Computed values

With PBEsol+DMFT, we obtain for VWC<sub>2</sub> in Imm2 a Sommerfeld coefficient γ of 10.152 mJ/(mol K²).
With PBEsol+DMFT, we obtain for Ti<sub>2</sub>TaSi<sub>6</sub> in C222 a Sommerfeld coefficient γ of 6.840 mJ/(mol K²).
With PBEsol+DMFT, we obtain for Ta<sub>2</sub>NbGa<sub>2</sub> in P4/mbm a Sommerfeld coefficient γ of 4.240 mJ/(mol K²).
With PBEsol+DMFT, we obtain for CoPdS<sub>2</sub> in P-6m2 a Sommerfeld coefficient γ of 8.336 mJ/(mol K²).
Calculations on HfNi<sub>2</sub>Si<sub>2</sub> in I4/mmm with PBEsol+DMFT yield a Sommerfeld coefficient γ of 5.755 mJ/(mol K²).
With PBEsol+DMFT, we obtain for Y3PdLi2 in P4/mmm a Sommerfeld coefficient γ of 13.380 mJ/(mol K²).
With PBEsol+DMFT, we obtain for Ru in Im-3m a Sommerfeld coefficient γ of 6.558 mJ/(mol K²). Experimentally, Ru (A3, P63/mmc) has a Sommerfeld coefficient of 2.8 mJ/(mol K²).
With PBEsol+DMFT, we obtain for VMnSe<sub>2</sub> in P-4m2 a Sommerfeld coefficient γ of 38.436 mJ/(mol K²).
Calculations on Zr2NbTaN4 in Pmm2 with PBEsol+DMFT yield a Sommerfeld coefficient γ of 7.776 mJ/(mol K²).
With PBEsol+DMFT, we obtain for Co<sub>5</sub>Pd<sub>4</sub> in I4/mmm a Sommerfeld coefficient γ of 288.54 mJ/(mol K²).
Calculations on Ta<sub>2</sub>RuFe<sub>3</sub> in P6<sub>3</sub>/mmc with PBEsol+DMFT yield a Sommerfeld coefficient γ of 26.934 mJ/(mol K²).
With PBEsol+DMFT, we obtain for a (100) film of Y2Pd2In (about 8 Å thick, with Pt for the outermost Pd) a Sommerfeld coefficient γ of 6.590 mJ/(mol K²).
With PBEsol+DMFT, we obtain for Rh<sub>2</sub>In<sub>2</sub>Sn in P-3m1 a Sommerfeld coefficient γ of 5.260 mJ/(mol K²).
Calculations on the ZrTi<sub>4</sub>Fe<sub>5</sub>(110) surface in P4/mmm (4.2 Å film) with PBEsol+DMFT yield a Sommerfeld coefficient γ of 78.98 mJ/(mol K²).
With PBEsol+DMFT, we obtain for PdPtNiTe<sub>6</sub> in P312 a Sommerfeld coefficient γ of 11.664 mJ/(mol K²).
Calculations on Zr2TiCu in P4/mmm (+1% biaxial strain in the (100) plane) with PBEsol+DMFT yield a Sommerfeld coefficient γ of 7.424 mJ/(mol K²).
Calculations on Pd<sub>3</sub>Se<sub>2</sub> in R32 with PBEsol+DMFT yield a Sommerfeld coefficient γ of 5.105 mJ/(mol K²).
Calculations on Sc2Fe2CSn2 in C2/m with PBEsol+DMFT yield a Sommerfeld coefficient γ of 71.89 mJ/(mol K²).
Calculations on RhCo3Ni2Ga6 in I4/mmm (-1.5% biaxial strain in the (110) plane) with PBEsol+DMFT yield a Sommerfeld coefficient γ of 34.33 mJ/(mol K²).
Calculations on paramontroseite vanadium(IV) oxide (VO2) with PBEsol+DMFT yield a Sommerfeld coefficient γ of 27.462 mJ/(mol K²).
With PBEsol+DMFT, we obtain for VIr<sub>3</sub> in Pm-3m (-1.5% uniaxial strain along [001]) a Sommerfeld coefficient γ of 5.452 mJ/(mol K²).
Calculations on δ′-NbN in P63/mmc (at 10 GPa) with PBEsol+DMFT yield a Sommerfeld coefficient γ of 0.994 mJ/(mol K²). Experiment gives NbN (phase not stated) at ambient pressure a Sommerfeld coefficient of 2.6 mJ/(mol K²) (low-temperature specific heat).
With PBEsol+DMFT, we obtain for the (110) surface of Mo5Ir4Rh in P4/mmm (3.9 Å film) a Sommerfeld coefficient γ of 24.40 mJ/(mol K²).
With PBEsol+DMFT, we obtain for TaTiAl<sub>6</sub> in Cmme (at 8 GPa) a Sommerfeld coefficient γ of 5.896 mJ/(mol K²).